Simulation summary

At the DFT-r2SCAN level, NiGe(101)/Ge(111) interface with As substituted for Ge (areal density 1.79 × 10¹⁴ cm⁻²) (remark: a lone dopant may differ; an idealized interface; this method failed its lab check) shows an E(Ge site, interior of Ge) − E(main interface site) of 1.31 eV, a substitutional dopant energy in the sixth germanium atomic layer from the interface, referenced to the primary interface site of 1.21 eV, an energy at the substitutional site in the third Ge atomic layer relative to the main interface site of 1.03 eV, an energy on the substitutional site in the first atomic layer of Ge relative to the main interface site of 0.75 eV, a total energy with the impurity replacing Ge in the first atomic layer of NiGe minus that with it at the main interface site of 0.00 eV and a site energy when replacing germanium in the second atomic layer of NiGe, with the main interface site taken as zero of 0.65 eV.